Computed values

With r²SCAN with spin–orbit coupling, we obtain for Sc2GeSe4 (space group Fd-3m) a r2SCAN gap with SOC of 0.79 eV.

Calculations on Sc2Ti2O7 (space group C2/m) with r²SCAN with spin–orbit coupling yield a r2SCAN gap with SOC of 4.19 eV.